A complex of a tungsten dopant on a hafnium site and a zirconium-site vacancy in HfZrO4 (space group Pc) (ordered alloy) was studied in HSE06 (remark: some electrons of W_Hf–v_Zr(-8) may be the host's own; W_Hf–v_Zr(-8) may not be converged; the host may rearrange around W_Hf–v_Zr(-8); some electrons of W_Hf(-6) may be the host's own; W_Hf(-6) may not be converged; the host may rearrange around W_Hf(-6); v_Zr can rearrange into a lower defect; a level of W_Hf–v_Zr may be missing), where its complex binding energy (Fermi level at the conduction band minimum, isolated defects minus complex) equals -1.48 eV.
Na3Er2SbTe6 (space group C2/m) was studied in r2SCAN+rVV10 shifted to the HSE06 gap, where its n(0) equals 2.95, its high-frequency relative permittivity equals 8.72, its n at 589 nm equals 3.55, its long-wavelength birefringence equals 0.267, its 589 nm birefringence equals 0.567 and its direct absorption onset at α = 1 μm⁻¹ equals 2.42 eV.
C15H18ClNO4S (space group P21) was studied in r2SCAN with spin–orbit coupling, where its spin-orbit-induced spin splitting in the valence band equals 1 meV and its conduction band spin-splitting energy equals 0.00 meV.
Within HSE06, MgGa2S4(0 1 0) (space group C2/c) (outermost layer MgS2, subsurface Ga2S2, from the bulk band edges) is found to have a VBM depth below vacuum of 6.56 eV.
Within r2SCAN+U, Mg30CoMnO32 (space group P4/mmm) is found to have a mean atoms-in-molecules (AIM) basin volume for Mg of 4.5 Å3, a mean atoms-in-molecules (AIM) basin volume for Co of 8.8 Å3, a mean atoms-in-molecules (AIM) basin volume for Mn of 8.9 Å3 and a mean atoms-in-molecules (AIM) basin volume for O of 14.0 Å3.
Within r2SCAN, Y4NSeS2 (space group P2/m) is found to have a main component Vzz of the EFG tensor at N of -0.66 ×10²¹ V/m², an EFG asymmetry parameter η at the N site of 0.17, an absolute value of the nuclear quadrupole coupling constant of nitrogen of 0.324 MHz, a frequency of the uppermost N NQR line of 0.257 MHz, a main component Vzz of the EFG tensor at Se of 3.64 ×10²¹ V/m² and an EFG asymmetry parameter η at the Se site of 0.74.
MnPd4Ag3 (space group I4/mmm) was studied in r2SCAN with spin–orbit coupling, where its orbital moment μL of Pd for spins parallel to the c axis equals 0.008 Bohr magnetons and its Pd orbital magnetic moment (spin quantization axis along a) equals 0.007 Bohr magnetons.
LiGaMo2O8 (space group P-1) was studied in r2SCAN, where its mean atoms-in-molecules (AIM) basin volume for Li equals 3.4 Å3, its mean atoms-in-molecules (AIM) basin volume for Ga equals 6.8 Å3, its mean atoms-in-molecules (AIM) basin volume for Mo equals 10.4 Å3 and its mean atoms-in-molecules (AIM) basin volume for O equals 15.6 Å3.